Calculated properties

Nb2Re2N3 in P63/mmc | DFT (PBE) | net moment per formula unit: 0.00 μB
Cu16In7VO32 in C2 | r2SCAN meta-GGA (remark: the magnetic order is undecided) | net moment per formula unit: 6.00 μB
C15 LuFe2 in Fd-3m | optB86b-vdW | net moment per formula unit: 2.89 μB
TbCoGa4Ge in P4/mmm | r2SCAN meta-GGA (remark: 4f moments left out) | net moment per formula unit: 0.00 μB